Computed values

With HSE06 hybrid DFT, we obtain for CoGa2SSe3 (P1) (remark: not the ground state) a volumetric mass density of 4.712 g/cm³, a mean NN distance of 2.355 angstrom, a unit-cell parameter a of 5.508 angstrom, a b-axis lattice constant of 5.539 angstrom, a unit-cell edge length c of 6.637 angstrom and an average distance from the Co site to its 4 nearest neighbors of 2.424 angstrom.